Computed values

Q: What does DFT (r2SCAN) give for CeAgAs$_2$ (cerium silver arsenide) [P4/nmm, no. 129]?
A: The states at the Fermi level is 0.87 per eV per atom.

Q: What does DFT (r2SCAN) give for Fe12Ge3As2 [R32]?
A: The states at the Fermi level is 0.61 per eV per atom.